Computed values

formula, symmetry, method, result
Ta2FeSi2, C2/m, r²SCAN, DOS(EF) (with SOC) 0.42 per eV per atom; cohesive energy per atom with spin-orbit coupling (SOC) 6.28 eV atom⁻¹
BiAgBa4, C2/c, r²SCAN, DOS(EF) (with SOC) 0.70 per eV per atom
CrBeKTe3, Cmcm, r2SCAN+rVV10, DOS(EF) (with SOC) 0.15 per eV per atom
RbCuZrTeSe2, Cmcm, r2SCAN+rVV10, DOS(EF) (with SOC) 0.04 per eV per atom